Q: What does r2SCAN meta-GGA give for Fe<sub>5</sub>Si<sub>3</sub> [P4/mmm]?
A: The net spin moment is 0.00 μB per atom.
Experimentally, Fe5Si3 (D8_8 (Mn5Si3 type), P63/mcm) has a saturation moment per atom of 0.606 μB (0 K).

Task: estimate the r²SCAN+rVV10 result for YAlSe<sub>3</sub> [Ama2].
Answer: net spin moment 0.00 μB per atom

Task: estimate the r²SCAN+U result for Ti<sub>4</sub>V<sub>2</sub>O<sub>9</sub> [Cc].
Answer: net spin moment 0.00 μB per atom

Task: estimate the r2SCAN meta-GGA result for hexagonal barium aluminum oxide [P6<sub>3</sub>].
Answer: net spin moment 0.00 μB per atom

Q: What does AM05 give for Ni<sub>5</sub>AuIn<sub>2</sub> [I4/mmm]?
A: The net spin moment is 0.04 μB per atom.

Q: What does r2SCAN meta-GGA give for K2NiF4-type calcium orthosilicate [I4/mmm]?
A: The net spin moment is 0.00 μB per atom.

Task: estimate the DFT (PBEsol) result for V<sub>2</sub>ZrCo<sub>3</sub> [P4/mmm].
Answer: net spin moment 0.24 μB per atom

Task: estimate the r²SCAN+rVV10 result for RbCoSe<sub>2</sub> [C2/c].
Answer: net spin moment 0.00 μB per atom

Q: What does r2SCAN meta-GGA give for CuMgAs2O7 [P21/c]?
A: The net spin moment is 0.00 μB per atom.

Q: What does HSE06 hybrid DFT give for BiInS<sub>2</sub> [P2<sub>1</sub>/m]?
A: The net spin moment is 0.00 μB per atom.

Task: estimate the r2SCAN meta-GGA result for Ba<sub>4</sub>Cu<sub>2</sub>Sc<sub>2</sub>O<sub>9</sub> [Fmmm].
Answer: net spin moment 0.00 μB per atom

Task: estimate the WC result for Ni<sub>7</sub>Cu<sub>2</sub> [C2/m].
Answer: net spin moment 0.40 μB per atom

Q: What does r2SCAN meta-GGA give for OsSi<sub>7</sub> [R-3]?
A: The net spin moment is 0.00 μB per atom.

Task: estimate the r2SCAN meta-GGA result for LaCoNi<sub>4</sub> [Cmmm].
Answer: net spin moment 0.54 μB per atom

Task: estimate the LDA+SOC result for YbMn<sub>2</sub>Ge<sub>2</sub> [I4/mmm] (+1.6% equibiaxial strain in (001), other strain components zero) (remark: not the ground state; 4f moments left out).
Answer: net spin moment 0.94 μB per atom

Task: estimate the r2SCAN meta-GGA result for La<sub>2</sub>LuZr<sub>4</sub>S<sub>10</sub> [C2/m].
Answer: net spin moment 0.00 μB per atom

Task: estimate the r²SCAN+U result for Rb2TlNpBr6 [P21/c].
Answer: net spin moment 0.40 μB per atom

Q: What does HISS give for NiPt5Fe2 [I4/mmm] (-3.6% biaxial strain in the (001) plane, other dimensions held) (remark: doubtful: the run may have ended in a false, metastable or unconverged electronic or spin state)?
A: The net spin moment is 1.38 μB per atom.

Task: estimate the r²SCAN+rVV10 result for LiTlCe<sub>2</sub>S<sub>4</sub> [Cmcm].
Answer: net spin moment 0.00 μB per atom

Q: What does r2SCAN meta-GGA give for Sc<sub>2</sub>Zn<sub>3</sub>Ga [Pmm2]?
A: The net spin moment is 0.09 μB per atom.

Q: What does r2SCAN meta-GGA give for NbGe2 [I4/mmm]?
A: The net spin moment is 0.00 μB per atom.

Q: What does DFT (PBEsol) give for Fe<sub>3</sub>As<sub>2</sub>O<sub>8</sub> [P-1] (+2% equibiaxial strain in (001), other strain components zero)?
A: The net spin moment is 0.92 μB per atom.

Q: What does r²SCAN+U give for MnInAlF<sub>6</sub> [P312]?
A: The net spin moment is 0.56 μB per atom.

Q: What does r2SCAN meta-GGA give for Hf3Si3As2Te [C2/m]?
A: The net spin moment is 0.00 μB per atom.

Task: estimate the r2SCAN meta-GGA result for rock-salt scandium monoselenide.
Answer: net spin moment 0.00 μB per atom

Q: What does HSE06 hybrid DFT give for Zn3CrN4 [Pmn21]?
A: The net spin moment is 0.00 μB per atom.

Task: estimate the r²SCAN+rVV10 result for ZrPdSn [F-43m].
Answer: net spin moment 0.00 μB per atom

Q: What does r2SCAN meta-GGA give for Sc<sub>4</sub>NiRh<sub>2</sub>Pt [R-3m]?
A: The net spin moment is 0.00 μB per atom.

Task: estimate the r²SCAN+rVV10 result for GeSbSe [Cmm2].
Answer: net spin moment 0.00 μB per atom

Task: estimate the r²SCAN+U result for MgCo3P8O24 [C2].
Answer: net spin moment 0.00 μB per atom

Task: estimate the r2SCAN meta-GGA result for Ca<sub>2</sub>RuO<sub>6</sub> [P4<sub>2</sub>/mnm] (remark: the magnetic order is undecided).
Answer: net spin moment 0.00 μB per atom

Q: What does r2SCAN meta-GGA give for InAl<sub>4</sub>Sb<sub>5</sub> [I-4]?
A: The net spin moment is 0.00 μB per atom.